Calculated properties

BiAuSr2O6 in C2/m, No. 12, ε_biax = +1.6% in the (010) plane by r²SCAN => longest distance from Bi to its first shell of neighbours 2.162 Å, strain normal to the (010) plane -1.475 %